Crystal; Symmetry; System; Functional; Remark; Result
monoclinic Ag2HgZrS2Te2; C2; -; PET-MAD-S 1.6 (machine-learned potential); -; V/N 28.9 Å^3/atom
monoclinic LiS8; C2/m; -; HSE06+D3(BJ); -; mean density of states in a window of roughly ±0.2 eV centred on E_F 0.213 states/eV per atom
monoclinic SrTeO3; P21/c; -; r2SCAN meta-GGA; -; "elastic constant C11 81.0 GPa; elastic constant C12 26.0 GPa; elastic constant C13 15.1 GPa; elastic constant C22 127 GPa; elastic constant C23 22.0 GPa; elastic constant C33 109 GPa"
triclinic Cu2AuF6; P-1; -; r2SCAN meta-GGA; -; "elastic constant C24 -2.7 GPa; elastic constant C25 0.9 GPa; elastic constant C26 6.9 GPa; elastic constant C34 -1.4 GPa; elastic constant C35 -4.5 GPa; elastic constant C36 6.7 GPa"
Ba3In(BO3)3; R-3; (11-20) surface, ending in half a plane of Ba2O2 over Ba; r2SCAN meta-GGA; -; "offset of occupied surface levels above the VB edge 0.30 eV; tensile surface stress τ averaged over in-plane directions 0.6 N/m"
BaIrZn3; P4/nmm; -; r2SCAN meta-GGA; -; "reflectivity at 450 nm 37 %; reflectivity at 550 nm 30 %; reflectivity at 633 nm 24 %; reflectivity at 650 nm 21 %"
orthorhombic Sr2PdF6; Cmce; -; r2SCAN+SOC; The holes are so heavy that they may hop rather than move in bands, which the calculation assumes; 900 K conductivity-to-relaxation-time ratio (undoped) 1e-05 ×10¹⁸ per Ω m s
cubic Ba3SrTi2Re2O12; Pn-3m; -; r2SCANh; -; E_f -2.89 eV/atom
rhombohedral Zr3N4; R-3m; -; r2SCAN meta-GGA; -; "vibrational contribution to the free energy at 50 K 69 meV/atom; vibrational contribution to the free energy at 100 K 67 meV/atom; vibrational contribution to the free energy at 200 K 58 meV/atom; vibrational contribution to the free energy at 298 K 42 meV/atom; vibrational contribution to the free energy at 600 K -43 meV/atom; vibrational contribution to the free energy at 1000 K -211 meV/atom"
monoclinic Fr3Mn2Cl8; C2/m; -; r2SCAN meta-GGA; -; mean atomic spin moment of manganese including its induced spin density 4.49 Bohr magnetons
Ni2Si/InAlAs2(110) Schottky contact; -; -; r2SCAN with HSE06 band edges; "this method failed a lab check: a barrier's change between two contacts on one III–V crystal; this method failed a lab check: a barrier's change between two nitrides or other such compounds on Si or Ge"; "electron injection barrier 0.40 eV; hole injection barrier 0.96 eV"
orthorhombic AuTe2Cl (001) surface; Cmcm; Te-terminated, with AuCl beneath; r2SCAN+rVV10; -; tensile surface stress τ averaged over in-plane directions -0.6 N/m
Bi4Sb2S9; C2/c; -; r2SCAN+rVV10; -; "shear modulus 8.5 GPa; elastic modulus 23.0 GPa; Poisson coefficient 0.35; mass per unit volume 5.46 g/cm3; bulk modulus of elasticity 25.3 GPa; universal elastic anisotropy index 3.4"
monoclinic Y6C3OS2; C2/m; -; r2SCAN meta-GGA; -; "shear modulus 80.4 GPa; elastic modulus 196 GPa; Poisson coefficient 0.22; mass per unit volume 5.02 g/cm3; bulk modulus of elasticity 115 GPa; universal elastic anisotropy index 0.11"
CoBO3; R-3c; at 600 K; r2SCAN+U; -; "lattice component of thermal conductivity (κ_l) 29 W/(m·K); isotope-pure lattice thermal conductivity (LTC) 30 W/(m·K); phonon thermal conductivity κ_ph in grains of size 100 nm 19 W/(m·K); lattice thermal diffusivity α_L 6.8 mm²/s; volumetric specific heat at constant volume 4.35 MJ/(m³ K); mode-heat-capacity-weighted average anharmonic linewidth as a percentage of frequency 1.1"
NdCoSi2; Cmcm; -; r2SCAN meta-GGA; -; K_0 125 GPa
orthorhombic Sr3Zn3Al8; Immm; -; r2SCAN meta-GGA; -; "CIE L* 83; a* (CIELAB colour) 1; yellowness (b*) -1; C* (CIELAB color) 1"
cubic Ca3Sn; Pm-3m; -; r2SCAN meta-GGA; -; calculated band gap 0.00 eV
triclinic Sn3GeS8; P1; -; r2SCAN meta-GGA; -; static ε_r 8.7
monoclinic Sc3O3N; P21/m; -; r2SCAN meta-GGA; -; "d_NN(Sc–O) 2.00 Å; d_NN(Sc–N) 2.16 Å"
monoclinic BaGeTe2; C2/c; -; r2SCAN and r2SCAN+rVV10; -; "clamped-ion dielectric permittivity ε(∞) 8.09; ionic dielectric constant ε_ion 18.1; refractive index 2.84; refractive index anisotropy (Δn) 0.683; normal-incidence reflectivity from ε_∞ 0.230; electronic polarisability 25.5 Å³ per formula unit"
rhombohedral In4GaN2Sb3; R3m; -; r2SCAN meta-GGA; -; "mass per unit volume 6.061 g/cm3; average nearest-neighbour interatomic distance 2.423 Å; lattice parameter a 4.110 Å; unit-cell edge length c 51.82 Å; average N-site bond length (4 nearest neighbors) 2.353 Å"
tetragonal C8H8Br2CoN4; I4122; -; r2SCAN+rVV10; -; "3d orbital population per Co atom (occupied states) 7.3; barycentre of the filled part of the Co 3d band referenced to the valence band edge E_v -1.88 eV; 2p orbital population per C atom (occupied states) 2.4; barycentre of the filled part of the C 2p band referenced to the valence band edge E_v -5.79 eV; 2p orbital population per N atom (occupied states) 3.2; barycentre of the filled part of the N 2p band referenced to the valence band edge E_v -4.98 eV"
orthorhombic SiSeS; Ima2; at 300 K; r2SCAN+rVV10; -; "wavenumber below which modes carry 50% of the heat in a polycrystal with 100 nm grains 80 cm⁻¹; wavenumber below which modes carry 90% of the heat in a polycrystal with 100 nm grains 256 cm⁻¹"